DFT results

YScAuGa (F-43m) by GGA-PBEsol -> conventional cell volume 330.5 Å³, number of formula units Z 4
SrSn₂Se₄ (strontium tin selenide) (Fdd2) by BEEF-vdW (remark: it relaxed far from the starting structure) -> unit cell volume (224 atoms) 7325 Å³
RbTaO₃ (rubidium tantalum oxide) (R3m) by r²SCAN -> unit cell volume (hexagonal axes) 199.0 Å³, number of formula units Z 3
LiAlW₂N₄ (lithium aluminum tungsten nitride) (P3̄m1) by r²SCAN -> conventional cell volume 74.16 Å³, number of formula units Z 1
Ba₂NPSr (P4/mmm) by PET-MAD-S 1.6+D3(BJ) (machine-learned potential) -> volume of the unit cell (5 atoms) 142.0 Å³
O₂P₄S₂SeTe (Cm) by rVV10 -> volume of the unit cell 404.8 Å³, number of formula units Z 2, volume per atom 20.24 Å³
BrI₂PZn₃ (Pm) by r²SCAN -> volume of the conventional unit cell 201.6 Å³, number of formula units Z 1
InTaCl₈ (indium tantalum chloride) (P2) by PBE+D3(BJ) -> volume of the conventional unit cell 275.6 Å³, number of atoms in the cell 10
FeSe (P4/nmm) by r²SCAN -> volume of the unit cell 89.24 Å³, number of atoms in the cell 4, volume per atom 22.31 Å³
Ag2AuSn (P3m1) by PET-OMat-S (machine-learned potential) -> cell volume V (Z = 1) 80.22 Å³
Lu₂Mn₂O₃Se₂ (I4/mmm) by PET-OMat-S (machine-learned potential) (remark: not the ground state) -> unit-cell volume 301.6 Å³, number of formula units Z 2
Co₈NP (P4̄2m) by PET-OMat-S (machine-learned potential) -> cell volume 117.0 Å³, number of atoms in the cell 10